First-principles data

Formula; Space group; System; Method; Remark; Result
Ni₅RuZn₆; Cmmm; -; r2SCAN; -; "imaginary part of the dielectric constant due to interband transitions at 0.5 eV 53; imaginary part of the dielectric constant due to interband transitions at 0.75 eV 47; imaginary part of the dielectric constant due to interband transitions at 1 eV 34; imaginary part of the dielectric constant due to interband transitions at 1.25 eV 30; imaginary part of the dielectric constant due to interband transitions at 1.5 eV 26; imaginary part of the dielectric constant due to interband transitions at 2 eV 18"
Ag2MnSnS4; Pmn21; -; r2SCAN; -; "main component Vzz of the EFG tensor at Sn 1.70 ×10²¹ V/m²; η of the EFG at Sn 0.38"
AlN; -; S migration by the interstitial mechanism, wurtzite, charge 0; HSE06; this method missed its lab check; three-dimensional diffusion barrier 1.36 eV
PdAgZn2; Fm-3m; -; HISS; -; wavenumber of the lowest-lying optical phonon at the Brillouin zone centre (negative if imaginary) 117.1 cm-1
SrAg₅Al₇; Cm; neutral silver monovacancy (12-fold site), 26-atom cell; r2SCAN; -; electronic density of states near the Fermi level (within about 0.4 eV) 0.252 states/eV per atom
AlAs0.0625P0.9375/Al0.0625Ga0.9375P on AlAs0.0625P0.9375(001); -; -; HSE06 with spin–orbit coupling; -; "ΔEc (Al₀.₀₆₂₅Ga₀.₉₃₇₅P relative to AlAs₀.₀₆₂₅P₀.₉₃₇₅) 0.469 eV; ΔEv (AlAs₀.₀₆₂₅P₀.₉₃₇₅ relative to Al₀.₀₆₂₅Ga₀.₉₃₇₅P) -0.547 eV; calculated energy gap of AlAs₀.₀₆₂₅P₀.₉₃₇₅ 2.207 eV; calculated energy gap of Al₀.₀₆₂₅Ga₀.₉₃₇₅P 2.129 eV"
LiPaTiS4; Imma; -; r2SCAN; -; "magnitude of ms(Pa) with SOC 0.47 Bohr magnetons; magnitude of ms(Ti) with SOC 1.02 Bohr magnetons; total spin mag. moment incl. SO coupling 1.94 μB per formula unit"
Hf₆Ni₁₆Si₇; Fm-3m; -; r2SCAN; -; "average phonon frequency of the Hf atoms 126 cm-1; average phonon frequency of the Ni atoms 210 cm-1; average phonon frequency of the Si atoms 334 cm-1"
Li2La2Si3; Cmcm; -; r2SCAN with spin–orbit coupling; The undoped crystal's own electrons and holes change the coefficient by 10 μV/K or more up to 10²⁰ per cm³ at 300 K, up to 10²¹ at 600 K and up to 10²¹ at 900 K, and the second set's often at heavier doping and lower temperature too. Those values, of which some even have their sign reversed, hang on the overlap, and on giving electrons and holes the same relaxation time. r2SCAN can close a real gap. HSE06 gives these bands no gap; "Seebeck coefficient S of the undoped material at 300 K -11 μV K⁻¹; Seebeck coefficient S of the undoped material at 600 K -13 μV K⁻¹; Seebeck coefficient S of the undoped material at 900 K -12 μV K⁻¹"
Na₃Pb₂NpS₆; C2/m; -; r2SCAN; -; "average Bader volume per Na atom 9.8 Å³; average Bader volume per Pb atom 24.3 Å³; average Bader volume per Np atom 18.3 Å³; average Bader volume per S atom 32.5 Å³"
Nd₃SbO₇; Cmcm; -; r2SCAN; -; "O 2p orbital occupancy per atom 4.9; centre of gravity of the occupied O 2p states with respect to the top of the valence band -1.89 eV"
ZnIn2; Fm-3m; -; r2SCAN; -; "abs. cross section per particle volume (small sphere in water, 400–700 nm) 8.4 μm²/μm³; abs. cross section per particle volume (small sphere in water, 700–1350 nm) 1.9 μm²/μm³"
CsYZnTe₃; Cmcm; -; r2SCAN+rVV10; -; "shear elastic modulus 15 GPa; Young's modulus (Y) 36 GPa"
SnGeSi₆; Pmm2; +1.5% shear strain between [010] and [001]; PBEsol; -; wavenumber of the lowest-lying optical phonon at the Brillouin zone centre (negative if imaginary) 68.27 cm-1
Cs₅Am₂S₄AtCl₈; Immm; -; r2SCAN+rVV10; -; E_f -1.91 eV per atom
BaPtGeSi₂; I4mm; -; r2SCAN; -; "Ge 4p orbital occupancy per atom 3.1; Ge 4p-band center vs. EF (occupied states) -3.34 eV; Si 3p orbital occupancy per atom 2.8; Si 3p-band center vs. EF (occupied states) -3.65 eV"
PbTe(100) covered by RuGe(100); -; -; r2SCAN+rVV10; -; "work of interfacial separation 1.56 J m-2; closest atomic contact across the interface 2.67 Å; interface dipole 0.104 eV"
VMoN₂; Pnnm; -; OFR2; -; calculated E_gap 0.00 eV
Sr₆AuAs₂N; P2₁/c; -; r2SCAN+rVV10; -; "main component Vzz of the EFG tensor at As 5.52 ×10²¹ V/m²; η of the EFG at As 0.36; As quadrupolar coupling constant CQ (absolute value) 41.5 MHz; highest NQR transition frequency for As 21.2 MHz; main component Vzz of the EFG tensor at N -1.46 ×10²¹ V/m²; η of the EFG at N 0.80"
C₄H₆CdClN₂O₄P; P-1; -; r2SCAN+rVV10; -; average Bader volume per Cl atom 28.3 Å³
Fe2AsS3; Pm; -; r2SCAN; -; stiffness coefficient c46 -5.9 GPa
Sr₂CaS₃; P-3m1; electrons in the conduction band; HSE06 with spin–orbit coupling; -; "peak thermoelectric power factor per relaxation time at 300 K 10 ×10¹⁰ W/(m K² s); peak thermoelectric power factor per relaxation time at 600 K 29 ×10¹⁰ W/(m K² s); peak thermoelectric power factor per relaxation time at 900 K 52 ×10¹⁰ W/(m K² s)"
hcp Ba; P6₃/mmc; started as Cmcm; HSEsol; doubtful; average Fermi velocity 3.443 10⁵ m/s
Cs₃Ba₂PaS₆; C2/m; -; r2SCAN+rVV10; -; "calculated minimum direct band gap 2.33 eV; calculated SOC-corrected band gap 2.21 eV"